First-principles data

Lu2C2N4O (C2/c) by HSE → unit cell volume (36 atoms) 409.1 Å³
In2TeS4 (I4/m) by GGA-PBEsol → unit cell volume (14 atoms) 353.3 Å³, volume per atom 25.24 Å³
Li4V3O8 (P1) by r2SCAN+U → unit cell volume 135.9 Å³, number of formula units Z 1
Sc2ZrPdO (P4/mmm) by r²SCAN → volume of the unit cell 82.60 Å³, number of atoms in the cell 5
CsMg3ZnSbAs2 (Pmm2) by HSE → unit cell volume 223.4 Å³, number of atoms in the cell 8, volume per atom 27.93 Å³
platinum manganese (P4/mmm) by HSE06+D3 → conventional cell volume 28.94 Å³, number of atoms in the cell 2, volume per atom 14.47 Å³
GePb2C2Sn (Imm2) by GGA-PBEsol → unit-cell volume (12 atoms) 256.2 Å³
HfZrAl4 (F-43m) by SCAN → conventional cell volume 413.1 Å³, number of formula units Z 4
LaPdInO4 (I4mm) by MACE-MPA-0 (machine-learned potential) → unit cell volume (14 atoms) 192.3 Å³
defect chalcopyrite cadmium indium selenide by PET-OMAD-S (machine-learned potential) → unit-cell volume (14 atoms) 395.0 Å³
Zn4Ni3O8 (I4/mmm) by r2SCAN+U → unit cell volume 297.6 Å³, number of formula units Z 2
beta-mercury(II) sulfide by LAK → unit cell volume (8 atoms) 221.0 Å³, volume per atom 27.63 Å³
GdNiSi (I41md) by GGA-PBEsol → cell volume 214.8 Å³, number of atoms in the cell 12
La4GaTe3 (Cmmm) by r2SCAN+rVV10 → conventional cell volume (Z = 2) 533.6 Å³
ordered Sn0.25Ge0.75 (R3m) by SevenNet-0 (machine-learned potential) → unit-cell volume (hexagonal axes) 323.0 Å³, number of atoms in the cell 12, volume per atom 26.92 Å³
hexagonal lanthanum sesquioxide by GGA-PBEsol → volume of the unit cell 80.37 Å³, number of atoms in the cell 5
Y3TlZn2 (P-3m1) by GGA-PBEsol → volume of the conventional unit cell (6 atoms) 140.4 Å³
Si2BP (Pca21) by r²SCAN → unit cell volume 245.4 Å³, number of formula units Z 4, volume per atom 15.34 Å³
SbBSeS3 (Pbca) by r2SCAN+rVV10 → unit cell volume 1169 Å³, number of formula units Z 8, volume per atom 24.36 Å³
Ag2Al (C2/c) by r²SCAN → cell volume V 197.5 Å³, number of atoms in the cell 12
LuMn2Al5 (I4/mmm) by GGA-PBEsol → unit cell volume (Z = 2) 245.1 Å³
arsenious oxide (Fdd2) by r2SCAN+rVV10 → unit cell volume 663.2 Å³, number of formula units Z 8, volume per atom 16.58 Å³
CdZn4Al2 (C2/m) by GGA-PBEsol → cell volume (Z = 2) 227.5 Å³, volume per atom 16.25 Å³
Sc3Au4Si2 (C2/m) by r²SCAN → cell volume V (18 atoms) 326.5 Å³